Computed values

At the r2SCAN with HSE06 band edges level, a potassium-on-barium substitution in Ba4PtTi2O10 in Cmce, orthorhombic (Wyckoff site 8f, x = 0, y = 0.23, z = 0.1) (remark: further charges may be stable) shows a unpaired electrons (charge 0) of 1 and a unpaired electrons (charge -1) of 0.00. At the r2SCAN + SOC level, free carriers (electrons) in SnSe5 in C2/m, monoclinic (remark: The undoped crystal's own electrons and holes change the coefficient by 10 μV/K or more up to 10¹⁸ per cm³ at 600 K and up to 10¹⁹ at 900 K, and the second set's often at heavier doping and lower temperature too. Those values hang on the gap, and on giving electrons and holes the same relaxation time. r2SCAN usually makes a gap too narrow. HSE06 gives these bands a gap of 0.76 eV) shows a Seebeck coefficient at 600 K (doping 1e+18 per cm³) of -406 μV/K, a Seebeck coefficient at 600 K (doping 1e+19 per cm³) of -324 μV/K, a Seebeck coefficient at 600 K (doping 1e+20 per cm³) of -161 μV/K and a Seebeck coefficient at 600 K (doping 1e+21 per cm³) of -56 μV/K. According to DFT-r2SCAN, YPdPt4Al2 in I4/mmm, tetragonal has a formation energy of -1.14 eV/atom. At the r2SCAN+U level, Li4CrSnO6 in C2, monoclinic shows a volume of 9.2 Å³/atom. At the DFT-r2SCAN level, ordered BaHf0.5Ti0.5O3 in P4mm, tetragonal shows a formation energy of -3.53 eV/atom. At the DFT-HSE06 level, a zirconium-on-bismuth substitution in Bi(HSeO3)(SeO3) in Cc, monoclinic shows a transition level above valence band (+1/-1) of 2.84 eV and a transition level below conduction band (+1/-1) of 2.04 eV. According to DFT-r2SCAN, YAuZn4 in P-6m2, hexagonal has a permittivity at 633 nm (ε1) of -3.1 and a permittivity at 633 nm (ε2) of 17. According to r2SCAN+rVV10 with HSE06 band edges, rhombohedral LaAlO3 (10-14)/cubic GaN (110) has a valence offset (film less substrate) of -1.81 eV and a conduction offset (film less substrate) of 0.427 eV.